Computed values

Formula; Space group; System; Method; Theoretical band gap [eV]; experiment
PbFCl-type SrFCl; -; -; revPBE; 6.05; -
tetragonal SnO2; I4/m, tetragonal; -; PBE+D3; 1.85; SnO2 (tetragonal, P42/mnm): band gap = 3.6 eV
hexagonal TiBr2; P63/mmc, hexagonal; -; optB86b-vdW; 0.57; -
rhombohedral Ba2LuBiO6; R-3, rhombohedral; -; HSE06; 3.38; -
AlBP2; P3m1; +3% uniaxial strain along [1-100]; GW (G0W0@PBE); 1.05; -
monoclinic K2VNbO6; Pm, monoclinic; -; PBE; 0.82; -
rhombohedral Na2Ca(CO3)2; R-3, rhombohedral; -; HSE06; 6.63; -
periclase (MgO); -; +1.6% uniaxial strain along [001], other dimensions held; HSE06@PBE; 6.32; unstrained MgO (rock-salt, Fm-3m): band gap = 7.8 eV (approximate)
low quartz (SiO2); -; at 4 GPa; HSE06@PBE; 7.99; SiO2 (quartz, P3121) at ambient pressure: band gap = 9.0 eV (approximate)
orthorhombic SrGa2In2; Imm2, orthorhombic; -1.6% biaxial strain in the (010) plane; PBE+D3(BJ); 0.00; -
orthorhombic YSc2Rh; Pnma, orthorhombic; -; PBEsol; 0.00; -
orthorhombic As2O3; Pnma, orthorhombic; no spin; r2SCAN; 4.00; As2O3 (phase not stated): band gap = 4.0 eV